r²SCAN run on MgMnMo2N4 (P2/c), at 600 K finished: phonon frequency below which 50% of the heat is carried = 193 cm^-1, phonon frequency below which 90% of the heat is carried = 317 cm^-1
r²SCAN run on monoclinic Be2Ge2As3P (C2, No. 5), evaluated at temperature T = 300 K finished: phonon frequency below which 50% of the heat is carried = 65 cm^-1, phonon frequency below which 90% of the heat is carried = 117 cm^-1
r²SCAN run on monoclinic CaCuP2O7 (P21/c, No. 14), evaluated at temperature T = 600 K finished: phonon frequency below which 50% of the heat is carried = 65 cm^-1, phonon frequency below which 90% of the heat is carried = 209 cm^-1
r2SCAN+rVV10 run on MgGa2Te2Se2 (P1), at 600 K finished: phonon frequency below which 50% of the heat is carried = 33 cm^-1, phonon frequency below which 90% of the heat is carried = 75 cm^-1
r2SCAN+rVV10 run on monoclinic IrSbSe4 (C2/m, No. 12), evaluated at temperature T = 600 K finished: phonon frequency below which 50% of the heat is carried = 59 cm^-1, phonon frequency below which 90% of the heat is carried = 115 cm^-1
r2SCAN+U run on rhombohedral rubidium niobium vanadium chloride (Rb2Nb6VCl18) (R-3, No. 148), evaluated at temperature T = 300 K finished: phonon frequency below which 50% of the heat is carried = 31 cm^-1, phonon frequency below which 90% of the heat is carried = 102 cm^-1
r²SCAN run on orthorhombic barium gallium fluoride (BaGaF5) (P212121, No. 19), evaluated at temperature T = 300 K finished: phonon frequency below which 50% of the heat is carried = 43 cm^-1, phonon frequency below which 90% of the heat is carried = 127 cm^-1
r²SCAN run on VPd3 (Pm-3m), at 300 K finished: phonon frequency below which 50% of the heat is carried = 88 cm^-1, phonon frequency below which 90% of the heat is carried = 156 cm^-1